DFT results

Zr2Ta2NbFe [C2/m] by DFT-HSE06 => mean density of states in a window of roughly ±0.4 eV centred on E_F 0.562 states/eV per atom